DFT results

Calculations on CeNiSb in F-43m with r²SCAN (remark: the magnetic order is undecided) yield a net moment of 0.97 μB/formula unit.
With r2SCAN+U, we obtain for Na$_{5}$Ca$_{4}$V$_{4}$O$_{17}$ in I-4, no. 82 (remark: the magnetic order is undecided) a net moment of 1.00 μB/formula unit.
Calculations on ReTiMo$_{2}$Te$_{8}$ in Pmm2, no. 25 with GGA-PBEsol yield a net moment of 0.00 μB/formula unit.
With B3LYP, we obtain for ilmenite iron titanium trioxide in R-3, no. 148 (remark: in its own antiferromagnetic order) a net moment of 0.00 μB/formula unit.
With PBE+U, we obtain for Ba$_{3}$Ni$_{2}$MoO$_{9}$ in P6$_{3}$/mmc, no. 194 (remark: another spin order may be lower) a net moment of 2.00 μB/formula unit.
With r²SCAN, we obtain for VRu$_{4}$Si$_{3}$ in P4/mmm, no. 123 (remark: other calculations of this phase find no net moment) a net moment of 1.12 μB/formula unit.
Calculations on Sc2CHF in P-3m1 with r2SCAN+rVV10 yield a net moment of 0.00 μB/formula unit.
Calculations on Y$_{7}$IrO$_{12}$ in R-3, no. 148 with HSE yield a net moment of 0.00 μB/formula unit.